- CsCuBr3 in C222_1, (011) facet, top layer half a layer of Br, then CuBr: r²SCAN+rVV10 local magnetic moment of the topmost Cu atoms 0.49 μ_B
- AgOF in P-1, (001) facet, top layer half a layer of O, then half a layer of O and Ag: r²SCAN local magnetic moment of the topmost O atoms 0.54 μ_B
- Cr2TiS4 in C2/m, (100) facet, top layer Cr, then 2 S: r²SCAN local magnetic moment of the topmost Cr atoms 3.04 μ_B, local magnetic moment of the topmost Ti atoms 0.56 μ_B
- CoF2 in P4_2/mnm, (100) facet, top layer F, then Co: r²SCAN+U local magnetic moment of the topmost Co atoms 2.58 μ_B
- BaGdO2 in R-3m, (10-11) facet, top layer half a layer of Gd, then O: r²SCAN local magnetic moment of the topmost Gd atoms 6.80 μ_B
- V2Pd3 in I4/mmm, (001) facet, top layer Pd, then V: r²SCAN local magnetic moment of the topmost V atoms 1.66 μ_B
- Ba2Gd(BO3)2Cl in P2_1/m, (101) facet, top layer Cl, then 2 O: r²SCAN local magnetic moment of the topmost Gd atoms 6.81 μ_B
- Y5Ir2O12 in C2/m, (001) facet, top layer half a layer of Ir, then 2 O: r²SCAN local magnetic moment of the topmost Ir atoms 1.12 μ_B
- triclinic BiNiO3, (-112) facet, top layer 2 O, then 2 O and O: r²SCAN+U local magnetic moment of the topmost Ni atoms 1.62 μ_B
- Gd2Ti2O7 in Cmc2_1, (110) facet, top layer O, then Ti: r²SCAN local magnetic moment of the topmost Gd atoms 6.81 μ_B
- SrZnNi(PO4)2 in P-1, (01-1) facet, top layer 2 O, then O: r²SCAN+U local magnetic moment of the topmost Ni atoms 1.68 μ_B
- gamma-CoV2O6, (110) facet, top layer O, then half a layer of O, O, V and V2O2: r²SCAN+U local magnetic moment of the topmost Co atoms 2.52 μ_B
- SrNi2(PO4)2 in P-1, (010) surface, ending in NiO over O, O, P and O: r²SCAN+U local magnetic moment of the topmost Ni atoms 1.64 μ_B
- inverse spinel CuGa2O4 in Imma, (001) facet, top layer half a layer of Ga, then 2 O: r²SCAN local magnetic moment of the topmost Cu atoms 0.66 μ_B
- TlYbS2 in R-3m, (10-11) facet, top layer half a layer of Tl, then S: r²SCAN local magnetic moment of the topmost Yb atoms 0.68 μ_B
- FeCo in Fd-3m, (110) facet, top layer FeCo, then FeCo: r²SCAN local magnetic moment of the topmost Fe atoms 3.04 μ_B, local magnetic moment of the topmost Co atoms 2.04 μ_B
- SrRuO4 in I41/a, (101) surface, ending in Sr over O: r²SCAN local magnetic moment of the topmost Ru atoms 0.78 μ_B
- InCrO4 in Cmcm, (112) facet, top layer O, then O, O, O and Cr: r²SCAN+U local magnetic moment of the topmost Cr atoms 0.75 μ_B
- CuSb6O8(SO4)2 in P-1, (01-1) facet, top layer O, then OS: r²SCAN+rVV10 local magnetic moment of the topmost Cu atoms 0.64 μ_B
- Rb2NaMoF6 in Fm-3m, (100) facet, top layer half a layer of Rb, then F: r²SCAN+U local magnetic moment of the topmost Mo atoms 1.71 μ_B
- EuCuIn4 in Cmcm, (001) facet, top layer half a layer of In, then In and EuCuIn: r²SCAN local magnetic moment of the topmost Eu atoms 6.91 μ_B
- GeV4S8 in F-43m, (210) facet, top layer S (out of VS), then S (out of 3 S), V, 2 S (out of 3 S), V (out of VS) and Ge: r²SCAN local magnetic moment of the topmost V atoms 0.72 μ_B
- Mn2CoSn3 in Cmmm, (010) facet, top layer half a layer of CoSn, then Sn: r²SCAN local magnetic moment of the topmost Co atoms 1.75 μ_B, local magnetic moment of the topmost Mn atoms 3.58 μ_B
- Ag2P2O7 in C2/m, (001) facet, top layer half a layer of Ag, then 2 O: r²SCAN local magnetic moment of the topmost Ag atoms 0.40 μ_B